{"compound": "BaSrSbCl", "space_group": "R3m, #160", "method": "PET-MAD-S 1.6 (machine-learned potential)", "volume [Å³/atom]": 37.8}
{"compound": "amorphous Hf0.6Ta0.4O2.2 on GaN", "method": "dielectric-dependent PBE0", "remark": "a learned potential made the glass", "computed insulator gap [eV]": 5.909}
{"compound": "intermetallic Hf4ZnGa", "space_group": "I422, #97", "method": "PET-MAD-S 1.6 (machine-learned potential)", "energy of formation [eV/atom]": -0.34}
{"compound": "CoPO4", "space_group": "Pna21", "method": "r2SCAN+U", "energy above hull [meV/atom]": 68, "density [g/cm³]": 2.90}
{"compound": "Ba2Mg2Sb3 (barium magnesium antimonide)", "space_group": "P-1, #2", "system": "neutral Mg vacancy (site 1 of 2), supercell size: 28 atoms", "method": "PBEsol", "remark": "doubtful: the moment doesn't fit the electron count, so bands are partly filled on this k-mesh", "computed widest gap near the Fermi level [eV]": 0.326, "computed gap between filled and empty levels [eV]": 0.000}
{"compound": "intermetallic BaLaPt2", "space_group": "R-3m, #166", "method": "r2SCAN", "reflectance (450 nm) [%]": 40, "reflectance (550 nm) [%]": 34, "reflectance (633 nm) [%]": 40, "reflectance (650 nm) [%]": 43}
{"compound": "K2PbCoO4", "space_group": "I-4", "method": "r2SCAN+U shifted to the HSE06 gap", "computed onset above band gap [eV]": 0.23, "onset of direct absorption at 10 per μm [eV]": 2.36, "direct absorption at 589 nm [per μm]": 6.3, "efficiency of an ideal solar cell 0.5 μm thick by direct absorption [%]": 25.0}
{"compound": "intermetallic Mg6AgGa", "space_group": "I4/mmm, #139", "method": "r2SCAN", "nearest neighbours (Mg–Ag) [Å]": 2.87, "nearest neighbours (Mg–Ga) [Å]": 2.87, "nearest neighbours (Mg–Mg) [Å]": 3.17}